Crystal	Space group	Functional	Result
YbI2	P-3m1	r2SCAN+rVV10	average Yb Bader charge 1.48 e; average I Bader charge -0.74 e
NaMn2(PO4)(P2O7)	C2/c	r2SCAN meta-GGA	bulk modulus K 88 GPa